DFT results

Formula & Symmetry & System & Method & Remark & Result \\
\hline
Ba$_{2}$AgAu$_{4}$Sn$_{3}$ & P$\bar{4}$m2 & - & r2SCAN meta-GGA & - & density of states at the Fermi energy including spin-orbit interaction 0.39 per eV per atom \\
C15 TiCo$_{2}$ & - & Mg substitutional on Ti (MgTi), 1 out of 8 & DFT (PBEsol) & - & substitution energy E$_{sub}$ 1.06 eV \\
NaLaCoWO$_{6}$ & P2$_{1}$ & - & r2SCAN+U & - & site-averaged Co spin moment (incl. induced contributions) 3 Bohr magnetons \\
Al$_{3}$Ga$_{5}$P$_{3}$As$_{4}$Sb & Pm & - & DFT (PBEsol) & - & ΔH$_{f}$ -0.34 eV atom⁻¹ \\
NaAgSnCl$_{4}$ & Imma & - & r2SCAN+rVV10 & - & mean Bader effective charge Q$_{B}$ of Na 0.88 e; mean Bader effective charge Q$_{B}$ of Ag 0.61 e; mean Bader effective charge Q$_{B}$ of Sn 1.33 e; mean Bader effective charge Q$_{B}$ of Cl -0.70 e \\
La4SBr5 & C2/m & - & r2SCAN+rVV10 & - & ε$_{2}$^inter(0.5 eV) 7.6; ε$_{2}$^inter(0.75 eV) 16; ε$_{2}$^inter(1 eV) 18; ε$_{2}$^inter(1.25 eV) 13; ε$_{2}$^inter(1.5 eV) 13; ε$_{2}$^inter(2 eV) 5.4 \\
Ag$_{3}$FeV$_{2}$O$_{8}$ & C2/c & - & r2SCAN+U & - & square root of the a-axis mean-square displacement of Ag at 298 K 0.195 Å; root-mean-square displacement of silver atoms along b at 298 K 0.130 Å; 298 K rms displacement ⟨u_c²⟩^(1/2) of silver atoms 0.146 Å; square root of the a-axis mean-square displacement of Fe at 298 K 0.082 Å; root-mean-square displacement of iron atoms along b at 298 K 0.086 Å; 298 K rms displacement ⟨u_c²⟩^(1/2) of iron atoms 0.100 Å \\
Cu2Ga2Te3S & C2 & F on Te's site, site 2a at 0 0.73 0, in the growth that favours it most & r2SCAN+rVV10 with HSE06 band edges & - & E$_{form}$ at the VBM (q = +1) 1.24 eV; E$_{form}$ at the VBM (q = 0) 2.48 eV; E$_{form}$ at the VBM (q = -1) 2.75 eV \\
NiTi$_{3}$Sn$_{2}$(PO$_{4}$)$_{6}$ & R3 & - & r2SCAN+U & - & minimum P–O interatomic distance 1.50 Å; minimum Ti–O interatomic distance 1.84 Å; minimum Ni–O interatomic distance 1.99 Å; minimum Sn–O interatomic distance 2.18 Å \\
BaZn$_{2}$ & Imma & - & HSE06 hybrid DFT & - & electronic density of states near the Fermi level (within about 0.4 eV) 0.581 states/eV per atom \\
Li$_{2}$PbCeBr$_{8}$ & P$\bar{1}$ & - & r2SCAN+rVV10 & - & principal EFG component V$_{zz}$ at the Li site 0.073 ×10²¹ V/m²; (V$_{xx}$ − V$_{yy}$)/V$_{zz}$ at the Li site 0.68; unsigned quadrupole coupling constant (QCC) of Li 0.071 MHz; highest-frequency Li NQR line 0.038 MHz; principal EFG component V$_{zz}$ at the Pb site -16.9 ×10²¹ V/m²; (V$_{xx}$ − V$_{yy}$)/V$_{zz}$ at the Pb site 0.77 \\
Cu$_{2}$GaAlTe$_{4}$ & I$\bar{4}$2m & - & HSE06 + spin-orbit coupling & - & intrinsic charge-carrier density (n$_{i}$, 600 K) 4.4e+15 cm⁻³; intrinsic charge-carrier density (n$_{i}$, 900 K) 1.6e+17 cm⁻³ \\
CdInSbSe & R3m & at 300 kelvin & r2SCAN+rVV10 & - & κ$_{L}$,a 6.1 W/m-K; b-axis lattice thermal conductivity 6.1 W/m-K; lattice thermal conductivity κ$_{l}$ in the c direction 5.7 W/m-K \\
FrNbCl$_{6}$ & C2/c & - & r2SCAN+rVV10 & - & atomic volume 28.9 Å3/atom \\
Cmcm TiSi2(010) on Fddd RuGa2(010) & - & - & r2SCAN+rVV10 & this method failed a lab check: work of separation & ideal work of separation 3.23 J/m2 \\
MnGaGe & P4/nmm & - & r2SCAN meta-GGA & - & ΔH$_{f}$ -0.12 eV atom⁻¹ \\
Ca$_{4}$Ag$_{3}$Bi$_{8}$ & P$\bar{4}$m2 & - & r2SCAN+rVV10 & - & atomic volume 27.9 Å3/atom \\
CaRu2GeAs & I4mm & +0.5% biaxial strain in the (100) plane & HSE06 hybrid DFT & without LO-TO splitting & highest optical phonon frequency at Γ 292 cm⁻¹ \\
CaPd$_{2}$GaGe & P4/nmm & - & r2SCAN meta-GGA & metallic, and in good metals electrons carry most of the heat & K/μ 4.21; longitudinal speed of sound 4.28 km/s; transverse sound velocity 1.82 km/s; average sound speed v$_{avg}$ 2.05 km/s; Debye temperature 230 K; κ$_{min}$ 0.62 W/m-K \\
film of Ga(010) on TaN-terminated TaN(10$\bar{1}$1) (tungsten carbide structure) & - & - & r2SCAN+rVV10 & - & ideal work of separation 2.40 J/m2; work of adhesion (lesser of the work of separation and twice the metal surface energy) 2.40 J/m2; equilibrium interface separation d$_{eq}$ 1.95 Å \\
CoNi$_{5}$ & P$\bar{6}$2m & double counting: fixed, bands: r2scan, kelvin: 600 & r2SCAN+DMFT at 600 K with a fixed double counting & - & magnetic-ion character at the poorer band edge in DMFT, set to 0 if gapless or if a wide band determines the gap 0.00 %; mean persistent Co moment (DMFT) 1.13 Bohr magnetons \\
BaSr$_{2}$Fe$_{2}$O$_{6}$ & I4/mmm & - & r2SCAN+U & - & vibrational Helmholtz free energy at 50 K 51 meV per atom; vibrational Helmholtz free energy at 100 K 49 meV per atom; vibrational Helmholtz free energy at 200 K 37 meV per atom; vibrational Helmholtz free energy at 298 K 16 meV per atom; vibrational Helmholtz free energy at 600 K -87 meV per atom; vibrational Helmholtz free energy at 1000 K -282 meV per atom \\
baddeleyite (zirconium dioxide) & - & La substitutional on Zr paired with a F interstitial (La$_{\mathrm{Zr}}$–F$_{\mathrm{i}}$) & HSE06 hybrid DFT & - & metastable ε(-/2-) − E$_{v}$ 1.53 eV; metastable E$_{c}$ − ε(-/2-) 3.68 eV \\
BaSr$_{2}$CrF$_{8}$ & P$\bar{1}$ & - & r2SCAN+U & - & effective mass m$_{n}$* for electrons 4° away from [1$\bar{1}$0] 12 m₀; electron effective mass at 6° from the normal to the ab plane 32 m₀ \\